Computed values

formula	symmetry	functional	conventional cell volume [Å³]	number of formula units Z
TlAgSnFCl₅	Imm2	DFT-r2SCAN	512.4	2